Task: estimate the r2SCAN + SOC result for Se5Sn4Sr (Immm).
Answer: valence spin splitting 0.00 meV, valence spin splitting coefficient α 0.00 eV Å, conduction spin splitting 0.00 meV and conduction spin splitting coefficient α 0.00 eV Å